Task: estimate the r²SCAN+rVV10 result for LaY2ScTe4 in P2/m.
Answer: mean ε2 over 800–2500 nm (interband only, no Drude term) 4.5

Task: estimate the DFT-r2SCAN result for the 99Ru Mössbauer spectrum of Y3Ru2Zn4 in C2/m.
Answer: Ru isomer shift δ (vs. Ru metal) -0.27 mm/s, Ru quadrupole coupling constant 0.51 mm/s, EFG V_zz (Ru) 6.55 ×10²¹ V/m² and EFG asymmetry (Ru) 0.09

Task: estimate the DFT-HSE06 result for Ag2GeTe4 in I-42m.
Answer: calculated E_g 0.00 eV

Task: estimate the DFT-r2SCAN result for Y3PtGa3 in C2/m.
Answer: volume-normalized absorption cross section of a small nanosphere in water (400–700 nm) 21 μm²/μm³ and volume-normalized absorption cross section of a small nanosphere in water (700–1350 nm) 6.5 μm²/μm³